Calculated properties

Q: What does LDA (VWN) give for CaNiO2 in P4/mmm?
A: The magnetic moment is 0.45 μB/formula unit.

Task: estimate the r²SCAN result for NbO(AsO4) in P4/n.
Answer: total magnetic moment 0.00 μB/formula unit

Task: estimate the r²SCAN+U result for Cs2Rb4ZnFeO5 in Cm.
Answer: magnetic moment per formula unit 0.00 μB

Task: estimate the r²SCAN result for KGaH2 in Cmcm.
Answer: total spin moment 0.00 μB per formula unit

Q: What does r²SCAN give for Cr3Ti2CN4 in R-3m (remark: the magnetic order is undecided)?
A: The total magnetization is 0.00 μB per formula unit.

Task: estimate the PBEsol+U result for MnAl2O4 spinel in Fd-3m.
Answer: net magnetic moment 0.00 μB per formula unit

Task: estimate the HSEsol result for GaAlSb2 in R3m.
Answer: total magnetic moment 0.00 μB per formula unit

Q: What does r²SCAN+rVV10 give for Ag2TcI6 in R-3?
A: The magnetic moment is 0.00 μB/formula unit.

Q: What does r²SCAN give for GeIrO3 in Pm?
A: The total spin moment is 0.00 μB/formula unit.

Task: estimate the HSE06 result for Y4C3 in I-43d.
Answer: net magnetic moment 0.00 μB per formula unit

Task: estimate the optB86b-vdW result for CrFeCoGe in F-43m (remark: doubtful; another spin order may be lower).
Answer: total spin moment per formula unit 2.62 μB

Task: estimate the PBEsol result for BaMgIn3 in I-4m2.
Answer: magnetic moment 0.00 μB per formula unit

Task: estimate the r²SCAN result for half-Heusler ZrNiSi.
Answer: total magnetic moment 0.00 μB/formula unit

Q: What does r²SCAN give for α-Cu2V2O7?
A: The total spin moment per formula unit is 0.00 μB.

Q: What does r²SCAN+SOC give for LaMn2Sb2 in P-3m1?
A: The total magnetic moment is 0.00 μB/formula unit.

Q: What does PBEsol give for Mn3PtC in P-4m2?
A: The total magnetization is 0.00 μB per formula unit.